Simulation summary

- Rb2LiBi [Cmcm, orthorhombic]: MACE-MPA-0 (machine-learned potential) bulk modulus 12 GPa
- MgPdAuZn [F-43m, cubic]: r²SCAN bulk modulus 122 GPa